Computed values

r²SCAN predicts that Mg$_{4}$PtPdGe$_{2}$ [P$\bar{6}$m2] has a conventional cell volume (8 atoms) of 141.2 Å³. r²SCAN gives Pt$_{2}$ZrSn [P6$_{3}$/mmc] a volume of the unit cell of 150.2 Å³ and a number of formula units Z of 2.